Simulation summary

ZnFeF<sub>4</sub> in Cmmm, no. 65 | r²SCAN+U | rms vibrational amplitude of F in the a direction at 298 K 0.113 angstrom | RMS atomic displacement (F, b axis, 298 K) 0.122 angstrom | u<sub>rms</sub> of F along c at 298 K 0.096 angstrom
Cu<sub>4</sub>TiS<sub>4</sub> in I-42m, no. 121 | r²SCAN with spin–orbit coupling | intrinsic Seebeck coefficient along the a axis at 900 K -40 μV K⁻¹ | c-axis Seebeck coefficient α<sub>c</sub> (undoped, T = 900 K) -470 μV K⁻¹
PdCu<sub>4</sub>Au<sub>3</sub> in Pmma, no. 51 | DFT-r2SCAN | density of states at the Fermi level with spin-orbit coupling 0.27 per eV per atom
ordered PbZr<sub>0.75</sub>Ti<sub>0.25</sub>O<sub>3</sub> in Cm, no. 8, n-type carriers | r²SCAN with spin–orbit coupling | Seebeck coefficient (1e+18 cm⁻³ doping, 900 K) -666 μV K⁻¹ | Seebeck coefficient (1e+19 cm⁻³ doping, 900 K) -468 μV K⁻¹ | Seebeck coefficient (1e+20 cm⁻³ doping, 900 K) -279 μV K⁻¹ | Seebeck coefficient (1e+21 cm⁻³ doping, 900 K) -121 μV K⁻¹
CaLa2Rh4Sn3 in P-4m2 | DFT-r2SCAN | elastic stiffness C11 118 GPa | elastic stiffness C12 93.4 GPa | elastic stiffness C13 87.6 GPa | elastic stiffness C33 137 GPa | elastic stiffness C44 0.5 GPa | elastic stiffness C66 44.0 GPa
In2BiS in P4/mmm | HISS | near-Fermi-level density of states (DOS, window half-width ≈ 0.2 eV) 0.271 states/eV per atom | mean magnitude of the group velocity on the Fermi surface 11.47 10⁵ m/s
VWPt4 in P4/mmm | DFT-r2SCAN | density of states at the Fermi level with spin-orbit coupling 0.65 per eV per atom | binding energy per atom relative to free atoms (SOC included) 5.90 eV per atom
Hf5BN4 in I4/m | DFT-r2SCAN | bulk modulus B<sub>0</sub> 255 GPa
SrO<sub>4</sub> in P2/m, no. 10 | rVV10 | frequency of the lowest Γ-point optical mode (negative values denote imaginary frequencies) -33.51 1/cm
LaPd<sub>2</sub>In in P6<sub>3</sub>/mmc, no. 194 | DFT-r2SCAN (remark: metallic, and in good metals electrons carry most of the heat) | electronic thermal conductivity from the Wiedemann–Franz law at 300 K 37 W m⁻¹ K⁻¹ | B/G 2.86 | compressional wave velocity 3.84 km s⁻¹ | shear-wave speed c<sub>s</sub> 1.87 km s⁻¹ | mean sound speed 2.11 km s⁻¹ | Debye characteristic temperature 223 K | minimum lattice thermal conductivity 0.54 W m⁻¹ K⁻¹
Cs<sub>2</sub>Li<sub>2</sub>TiO<sub>4</sub> in P-1, no. 2 | DFT-r2SCAN | elastic stiffness C11 92.3 GPa | elastic stiffness C12 20.7 GPa | elastic stiffness C13 33.0 GPa | elastic stiffness C22 83.1 GPa | elastic stiffness C23 30.8 GPa | elastic stiffness C33 41.9 GPa
melt-quenched amorphous W–Al (76 at.% W and 24 at.% Al) | DFT-r2SCAN (remark: a learned potential made the glass) | mass per unit volume 15.163 g/cm³ | mean coordination number (MCN) 12.523 | average bond distance 2.833 angstrom | E<sub>form</sub> 0.273 eV per atom
Li<sub>2</sub>MnTeO<sub>6</sub> in R3, no. 146 | r²SCAN+U | net spin moment 0.3 μB/atom
InF<sub>3</sub> in R-3c, no. 167, Zn at the In position | r²SCAN with HSE06 band edges (remark: further charges may be stable) | 0–0 transition energy for electron capture starting from charge state 0 2.99 eV | structural relaxation energy after a defect of charge 0 captures an electron 1.40 eV | mean phonon energy of the q → q − 1 electron-capture transition with q = 0 65 meV | lower bound on the electron–phonon coupling strength (Huang–Rhys S) for electron capture at defect charge 0 21.5 | classical CC-diagram barrier to nonradiative electron trapping by a defect of charge 0 0.45 eV | emission maximum assuming radiative electron capture by a center of charge 0 1.59 eV
LiGaSiSe<sub>4</sub>(100) surface in I-4, no. 82 | DFT-r2SCAN | surface energy γ 0.4 J/m2
TiIrPdCu in F-43m, (110) surface, 8.5 Å film | HSE12s | theoretical electronic band gap 0.0 eV
CrF5 in C2/c | r²SCAN+U+rVV10 shifted to the HSE06 gap | theoretical absorption onset energy minus bandgap 0.06 eV | absorption threshold for vertical transitions at α = 10 μm⁻¹ 4.15 eV | α<sub>dir</sub>(589 nm) 0.00 per μm | ideal solar cell efficiency for a 0.5 μm thick absorber with direct absorption only 9.9 %
ZnHfN2 in I-42d | DFT-PBEsol | theoretical min. direct gap 2.596 eV
Ca<sub>2</sub>PdH<sub>6</sub> in I4/mmm, no. 139 | DFT-r2SCAN | orbital-resolved DOS at E<sub>F</sub> for Ca 3d (eV⁻¹ per Ca atom) 0.084 | orbital-resolved DOS at E<sub>F</sub> for Pd 4d (eV⁻¹ per Pd atom) 0.18 | orbital-resolved DOS at E<sub>F</sub> for H 1s (eV⁻¹ per H atom) 0.034
Dy<sub>6</sub>Ni<sub>16</sub>Be<sub>7</sub> in Fm-3m, no. 225 | DFT-r2SCAN (remark: 4f moments left out) | net spin moment 0.0 μB/atom
Ba<sub>3</sub>Sr<sub>2</sub>Si<sub>2</sub>N<sub>6</sub> in C2/c, no. 15, n-type carriers | HSE06 with spin–orbit coupling | Seebeck coefficient (1e+18 cm⁻³ doping, 900 K) -550 μV K⁻¹ | Seebeck coefficient (1e+19 cm⁻³ doping, 900 K) -353 μV K⁻¹ | Seebeck coefficient (1e+20 cm⁻³ doping, 900 K) -168 μV K⁻¹ | Seebeck coefficient (1e+21 cm⁻³ doping, 900 K) -62 μV K⁻¹
Pd<sub>5</sub>InAs in P4/mmm, no. 123 | DFT-r2SCAN | crystal density 10.60 g/cm³ | energy above the convex hull of competing phases -43 meV per atom | cohesion energy 4.21 eV per atom | total density of states (TDOS) at E<sub>F</sub> 0.15 per eV per atom
FeGe in C2/m, no. 12, T/K = 600 | DFT-r2SCAN (remark: metallic, and in good metals electrons carry most of the heat; the lattice part leaves out scattering by electrons, so may be too high) | intragrain lattice thermal conductivity along a for a grain size of 100 nm 1.3 W m⁻¹ K⁻¹ | intragranular κ<sub>lat</sub> along the b axis (grain size 100 nm) 2.4 W m⁻¹ K⁻¹ | intragranular κ<sub>lat</sub> along the c axis (grain size 100 nm) 2.6 W m⁻¹ K⁻¹
V<sub>3</sub>O<sub>7</sub> in Pmmn, no. 59 | r²SCAN+U+rVV10 | mean on-site interatomic force constant (IFC) for V 593 N/m | mean on-site interatomic force constant (IFC) for O 270 N/m